First-principles data

DyPdBi (F-43m)
functional: r2SCAN
stiffness coefficient c11: 142 GPa
stiffness coefficient c12: 61.9 GPa
stiffness coefficient c44: 44.6 GPa

TiAl3-type Pd3Tl (No. 139)
functional: r2SCAN
absorption cross section per particle volume (C_abs/V) for a small sphere immersed in water, 400 to 700 nm: 20 μm²/μm³
absorption cross section per particle volume (C_abs/V) for a small sphere immersed in water, 700 to 1350 nm: 5.0 μm²/μm³

rhombohedral La3Cu2Al7 (No. 166)
functional: r2SCAN
atomic volume: 20.0 Å³ per atom

monoclinic Pd6Cu2Sb (No. 12)
functional: r2SCAN
absorption cross section per particle volume (C_abs/V) for a small sphere immersed in water, 400 to 700 nm: 22 μm²/μm³
absorption cross section per particle volume (C_abs/V) for a small sphere immersed in water, 700 to 1350 nm: 4.2 μm²/μm³

tetragonal BaLaRuIn2 (No. 123)
functional: r2SCAN
imaginary part of the interband dielectric function at 3 eV: 14
imaginary part of the interband dielectric function at 5 eV: 5.9

SnSi8C (Cm), (010) surface, 5.6 Å film
functional: r2SCAN
surface energy: 1.28 J m⁻²

monoclinic HfZrNiAs (No. 11)
functional: r2SCAN
heat of formation: -0.91 eV per atom

orthorhombic ScTi5Ir6 (No. 71)
functional: r2SCAN
N(E_F): 0.86 per eV per atom

molybdenite (MoS2) (No. 194), substitutional selenium on the sulfur site adjacent to substitutional tungsten on the molybdenum site
functional: HSE06
association energy for Se_S[0] + W_Mo[0] → (Se_S–W_Mo)[0] (> 0 is attractive): -0.03 eV

monoclinic ZrTi2Ni2Pd2As4 (No. 6)
functional: r2SCAN + spin-orbit coupling
remark: The undoped crystal's own electrons and holes change the coefficient by 10 μV/K or more up to 10²⁰ per cm³ at 300 K, up to 10²¹ at 600 K and up to 10²¹ at 900 K, and the second set's often at heavier doping and lower temperature too. Those values, of which some even have their sign reversed, hang on the overlap, and on giving electrons and holes the same relaxation time. r2SCAN can close a real gap
300 K undoped thermopower along the axis of third-highest σ: -46 uV/K
600 K undoped thermopower along the axis of third-highest σ: -75 uV/K
900 K undoped thermopower along the axis of third-highest σ: -80 uV/K

PbCuAsS3 (Pmn21), on the r2SCAN structure
functional: r2SCANh
theoretical direct gap E_g^dir: 1.65 eV
expt.: band gap 1.33 eV (295 K)

B1 AgF
functional: MS2
heat of formation: -0.81 eV per atom
expt.: formation enthalpy -48.5 kcal/mol (NaCl type, 298 K)

trigonal Cd4SSeTe2 (No. 156)
functional: r2SCAN
lowest zone-centre optic mode frequency (negative when imaginary): 23.69 1/cm

monoclinic La4AgTe3 (No. 13)
functional: r2SCAN+rVV10
plasma frequency: 1.82 eV
rms band velocity at the Fermi level: 2.20 ×10⁵ m/s
ρ·λ: 35.0 ×10⁻¹⁶ Ω m²
min. plasma freq.: 1.49 eV
maximum Drude plasma frequency: 2.20 eV
resistivity–mean free path product along the best axis: 25.4 ×10⁻¹⁶ Ω m²

Pnma Sb2S3 (101) on top of R-3m Sr2NI (10-11)
functional: r2SCAN+rVV10
work of separation (WoS): 0.56 J m⁻²
shortest distance across the interface: 1.69 Å
interface dipole Δ: 1.28 eV

rhombohedral UO2F2 (No. 166), 2D sheet, 2-layer
functional: HISS+SOC
theoretical E_g^dir: 5.987 eV

monoclinic ordered Mg0.8Zn0.2O (No. 12), for T = 300 K
functional: r2SCAN
third- to second-order force ratio F_3/F_2 in percent at classical thermal displacements: 14
100 × τ_4ph⁻¹/τ_total⁻¹ for heat-carrying modes: 8
percentage of κ_lat carried by phonon coherences: 5

triclinic Cu2Ga3Al3TeS9 (No. 1)
functional: HSE06
theoretical band gap E_g: 2.89 eV

BaHgIn2Te4 (P4/nbm)
functional: r2SCAN+rVV10
heat of formation: -0.83 eV per atom

orthorhombic NbRhAs2 (No. 62)
functional: r2SCAN
average net Bader charge per Nb atom: 1.27 e
average net Bader charge per Rh atom: -0.28 e
average net Bader charge per As atom: -0.50 e

tetragonal ZnGa2SnAs4 (No. 121)
functional: HSE06
theoretical band gap E_g: 1.03 eV

m-HfO2, substitutional silicon on the hafnium site adjacent to substitutional yttrium on the hafnium site
functional: PBE0
remark: some electrons of Si_Hf–Y_Hf(-2) may be the host's own
(−1/−2) defect level above the top of the valence band: 5.46 eV

triclinic RbCu5V3O13 (No. 2)
functional: r2SCAN+U
K_0: 92 GPa

scheelite-type YVO4 (No. 88), oxygen interstitial
functional: HSE06
(+2/+1) defect level above the top of the valence band: 0.80 eV
(+2/+1) defect level below the bottom of the conduction band: 3.60 eV
(+1/0) defect level above the top of the valence band: 1.13 eV
donor ionization energy (+1/0): 3.27 eV
(0/−2) defect level above the top of the valence band: 2.96 eV
(0/−2) defect level below the bottom of the conduction band: 1.44 eV